BaAg2AlSe4 (I222, #23) | r²SCAN | unit cell volume (Z = 2) 415.5 Å³
Pb7Bi2 (P-31m) | LDA | volume of the conventional unit cell (9 atoms) 261.1 Å³
thorium oxyselenide (P4/nmm, #129) | SCAN | unit cell volume (6 atoms) 114.7 Å³
CuFe2O4 (P-1) | r2SCAN+U | conventional cell volume 76.09 Å³ | number of atoms in the cell 7 | volume per atom 10.87 Å³
Al4GeTe4 (I-4, #82) | r2SCAN+rVV10 | conventional cell volume (18 atoms) 526.5 Å³
ZrSn2GeO8 (I-4) | rigid-ion Morse (force field) | cell volume V 263.6 Å³ | number of atoms in the cell 24 | volume per atom 10.98 Å³
UAsSe (P4/nmm, #129) | AM05 | unit cell volume 124.2 Å³ | number of formula units Z 2
chlorine (C2/m, #12) | PET-OMAD-S+D3(BJ) (machine-learned potential) | unit cell volume (8 atoms) 198.1 Å³
AuScCl4 (C2/m) | PBE+D3(BJ) | unit cell volume (Z = 2) 312.6 Å³
CAS2 (P42nm, #102) | r²SCAN | unit cell volume 359.1 Å³ | number of formula units Z 2
L12 Pt3Ni (Pm-3m) | LDA | cell volume V 55.03 Å³ | number of formula units Z 1 | volume per atom 13.76 Å³
Mg3Cd2ZnSe6 (P3m1, #156) | HSE06 | unit-cell volume (12 atoms) 320.1 Å³
Zr6In2N (P4/mmm, #123) | PET-OMat-S (machine-learned potential) | unit cell volume (9 atoms) 182.4 Å³
Pb4ZnSe2Te3 (I4mm, #107) | PET-OMat-S (machine-learned potential) | volume of the unit cell (Z = 2) 632.0 Å³
CsRbSr2P2 (P4mm, #99) | PBEsol | unit cell volume 221.1 Å³ | number of formula units Z 1
Pd5PbP (P4/mmm, #123) | MS2 | cell volume (7 atoms) 110.7 Å³